Simulation summary

Task: estimate the PBEsol result for Li2CaMgBr6 in R3.
Answer: cell volume (hexagonal axes, 30 atoms) 758.7 Å³ and volume per atom 25.29 Å³

Q: What does PBE give for Ru2Ir in Immm?
A: The cell volume is 84.14 Å³, the number of formula units Z is 2 and the volume per atom is 14.02 Å³.